Calculated properties

HSE06 gives rhombohedral MgHgTe₂ in R3m a volume of the conventional unit cell (hexagonal axes) of 414.2 Å³ and a number of formula units Z of 3.

MACE-MPA-0 (machine-learned potential) gives tetragonal Ba₄As₂O in I4mm a unit cell volume of 476.2 Å³, a number of formula units Z of 2 and a volume per atom of 34.01 Å³.

r2SCAN predicts that orthorhombic Bi₂MoO₆ in Aea2 has a unit cell volume of 506.3 Å³ and a number of atoms in the cell of 36.

vdW-DF-cx predicts that tetragonal Cs₂SrF₄ in I4/mmm has a unit cell volume (14 atoms) of 334.7 Å³.

PBEsol predicts that rhombohedral PtAu₂CdZn₄ in R3̄m has a unit cell volume (hexagonal axes, 24 atoms) of 370.4 Å³.

r2SCAN predicts that orthorhombic Si₄O₇Te in Cmc2₁ has a cell volume (96 atoms) of 2204 Å³.

PBEsol predicts that Ba3Al2Si2 in Immm has a unit cell volume of 426.2 Å³, a number of formula units Z of 2 and a volume per atom of 30.44 Å³.

r2SCAN gives orthorhombic KLi₂Bi in Pmmn a volume of the conventional unit cell of 233.0 Å³ and a number of formula units Z of 2.